Simulation summary

| Crystal | Space group | Case | Functional | Remark | Result |
|---|---|---|---|---|---|
| tetragonal SrSnO3 | I4/mcm | Sr on Sn's site, in the growth that favours it most | r2SCAN with HSE06 band edges | further charges may be stable | formation energy with Fermi level at valence band top (charge 0) 5.46 eV; formation energy with Fermi level at valence band top (charge -1) 5.62 eV; formation energy with Fermi level at valence band top (charge -2) 7.18 eV |
| CHf2N4 | No. 164 | Li(i) defect, μi fixed by the host's decomposition phases | r2SCAN with HSE06 band edges | further charges may be stable | formation energy with Fermi level at valence band top (charge +1) -0.21 eV |
| HfMg2O4 | No. 12 | Cl(O) defect, most favourable growth environment for this defect, position 4i, (x, y, z) = (0.45, 0, 0.21) | r2SCAN with HSE06 band edges | further charges may be stable | formation energy with Fermi level at valence band top (charge +1) -3.17 eV; formation energy with Fermi level at valence band top (charge -1) 7.87 eV |
| CdSe2Zn | No. 160 | Se(Zn) defect, growth conditions most conducive to defect formation | r2SCAN+rVV10 with HSE06 band edges | - | formation energy with Fermi level at valence band top (charge +2) 1.22 eV; formation energy with Fermi level at valence band top (charge +1) 1.14 eV; formation energy with Fermi level at valence band top (charge 0) 1.49 eV; formation energy with Fermi level at valence band top (charge -1) 2.89 eV; formation energy with Fermi level at valence band top (charge -2) 4.35 eV |
| S5Sr2TiZn | No. 36 | Vac(S) defect, lattice site 4a (0 0.28 0.04), growth environment most favourable for its incorporation | r2SCAN with HSE06 band edges | further charges may be stable; By its imaginary polar vibration the perfect crystal would distort at 0 K, and these numbers are for the undistorted form | formation energy with Fermi level at valence band top (charge +2) -1.19 eV; formation energy with Fermi level at valence band top (charge +1) -0.28 eV |
| GeO4Pd | No. 12 | Pd(i) defect, μi fixed by the host's decomposition phases | r2SCAN+rVV10 with HSE06 band edges | further charges may be stable | formation energy with Fermi level at valence band top (charge +2) -1.57 eV; formation energy with Fermi level at valence band top (charge +1) 0.71 eV |
| Mg3O6W | No. 148 | N(O) defect, 18f position, fractional coordinates 0.02, 0.19, 0.89, synthesis conditions most favouring the defect | r2SCAN with HSE06 band edges | further charges may be stable | formation energy with Fermi level at valence band top (charge +3) -1.46 eV; formation energy with Fermi level at valence band top (charge +2) -0.66 eV; formation energy with Fermi level at valence band top (charge +1) 1.13 eV; formation energy with Fermi level at valence band top (charge 0) 3.07 eV; formation energy with Fermi level at valence band top (charge -1) 4.83 eV |
| orthorhombic CaTiO3 | Pnma | Cl on O's site, site 4c at 0.48 0.25 0.58, in the growth that favours it most | r2SCAN with HSE06 band edges | further charges may be stable; By its imaginary polar vibration the perfect crystal would distort at 0 K, and these numbers are for the undistorted form | formation energy with Fermi level at valence band top (charge 0) 2.57 eV |